Calculated properties

## ScMnCoC2 (I-4m2, no. 119)
r2SCAN meta-GGA results
magnetic moment: 0.0 μB/atom

## PbCdSn2Se4 (C2/m, no. 12), +3% (010) biaxial strain, out-of-plane dimension fixed
PET-OMat-S (machine-learned potential) results
lowest optical phonon at the zone centre (negative if imaginary): -46.01 cm⁻¹

## KNaBeCl4 (P21/m, no. 11)
r2SCAN+rVV10 results
electron mass (at 12° from c): 0.41 m_e
electron mass (at 12° from the normal to the bc plane): 0.44 m_e
electron mass (along b): 0.45 m_e

## Sc2Rh2Au (P4/mbm, no. 127)
r2SCAN meta-GGA results
remark: metallic, and in good metals electrons carry most of the heat
bulk over shear modulus: 4.74
longitudinal sound speed: 4.29 km/s
transverse sound speed: 1.74 km/s
mean sound speed: 1.97 km/s
Debye temperature: 227 K
minimum lattice thermal conductivity: 0.64 W/(m K)

## MgHfCu2Ga2 (P-3m1, no. 164)
r2SCAN meta-GGA results
density: 8.150 g/cm³
mean distance to the nearest neighbour: 2.588 Å
lattice constant a: 4.227 Å
lattice constant c: 6.180 Å
mean distance from the Hf site to its 14 nearest neighbours: 2.867 Å

## Fr2ReI6 (Fm-3m)
r2SCAN+rVV10 results
sizes of spin moments (with spin-orbit coupling, Re): 2.07 μB

## BaTbAgTe3 (Cmcm, no. 63)
r2SCAN+rVV10 results
field gradient Vzz (Ag): 1.47 ×10²¹ V/m²
field gradient's asymmetry (Ag): 0.77
field gradient Vzz (Ba): -2.30 ×10²¹ V/m²
field gradient's asymmetry (Ba): 0.02
quadrupole coupling size (Ba): 13.1 MHz
highest NQR line (Ba): 6.57 MHz

## Sr2WO5 (C2/c, no. 15)
r2SCAN meta-GGA results
electron density of states mass: 1.1 m_e
effective density of conduction states at 300 K: 2.7e+19 per cm³
distance to the next conduction band: 0.37 eV
hole mass: 2.0 m_e
hole density of states mass: 2.8 m_e
effective density of valence states at 300 K: 1.2e+20 per cm³

## BaHg8 (I4/mmm, no. 139)
r2SCAN meta-GGA results
volume: 28 Å³/atom

## Ti12ZnGa3 (P4/mmm, no. 123), neutral antisite Zn on the Ti sublattice (site 2 of 5), 32-site supercell
r2SCAN meta-GGA results
density of states within about 0.4 eV of the Fermi level: 1.015 states/eV per atom

## AgCuIn2Te4 (I-42m, no. 121)
r2SCAN+D3(BJ)-ATM results
volume: 32 Å³/atom

## Y2IrSb (Amm2, no. 38)
r2SCAN meta-GGA results
nearest neighbours (Y–Ir): 2.82 Å
nearest neighbours (Ir–Sb): 2.87 Å

## SiAsSe (Pnna, no. 52)
r2SCAN+rVV10 results
highest mode slope: 4.4 cm-1/GPa
highest mode Gruneisen parameter: 0.21
least Gruneisen parameter of modes from 50 cm-1: -0.1
bulk modulus: 23 GPa

## TlScTe2 (R-3m, no. 166)
r2SCAN+rVV10 results
bulk modulus: 39 GPa

## V7Mn6Fe2 (P2/m, no. 10)
r2SCAN meta-GGA results
remark: the magnetic order is undecided
largest atomic moment: 3.26 μB
magnetisation: 0.51 T
size of the spin polarisation at Fermi level: 3 %

## Y2WO3(SeO3)3 (P-1, no. 2)
r2SCAN meta-GGA results
calculated band gap: 3.8 eV

## Fm-3m ScSe(100) on Fm-3m GeTe(100)
r2SCAN+rVV10 results
remark: this method failed a lab check: work of separation
work of separation: 0.66 J/m²

## Dy3Cu4Sn4 (Immm)
r2SCAN meta-GGA results
unscreened plasma energy of free electrons: 3.17 eV
least unscreened plasma energy over polarisations: 2.51 eV
lowest plasmon: 14.30 eV
sunlight absorbed by an opaque piece: 49 %
daylight through a 10 nm film: 24 %
width of hyperbolic range: 0.00 eV

## NaAgZnF4 (Imma, no. 74), antisite Na on the Ag sublattice, at the defect's most favorable μ limit
r2SCAN with HSE06 band edges results
remark: Its formation energy is below zero at every Fermi level, so either the crystal takes up this defect in bulk, or a competing phase that would limit it isn't listed
formation energy with Fermi level in mid gap: -0.14 eV

## Cr3GaC2 (P63/mmc, no. 194)
HSE06 hybrid DFT results
remark: doubtful: it includes the strain energy of another functional's geometry
formation energy: 0.2 eV/atom

## Ca2YInO (P4/mmm, no. 123)
r2SCAN meta-GGA results
mean Bader charge (Ca): 1.31 e
mean Bader charge (Y): 1.51 e
mean Bader charge (In): -2.56 e
mean Bader charge (O): -1.56 e

## TaNb3W2C3 (P3m1, no. 156), neutral vacancy on the Nb sublattice (site 3 of 3), 36-atom cell, μ_i = μ_i(pure element)
GGA-PBEsol results
formation energy: 4.5 eV

## C11H18N8O3 (Pmn21, no. 31)
r2SCAN+rVV10 results
electron effective mass: 19.00 m_e

## ZrTe2(0001) on MnPS3(001)
r2SCAN+rVV10 results
remark: this method failed a lab check: work of separation
work of separation: 0.24 J/m²